r²SCAN gives a pair of Ge_Si and Si_Ge antisite defects in orthorhombic ordered TiGe₀.₂₅Si₁.₇₅ in I2₁2₁2₁ (charge: 0) a ΔE for site exchange of a nearby atom pair of -0.01 eV.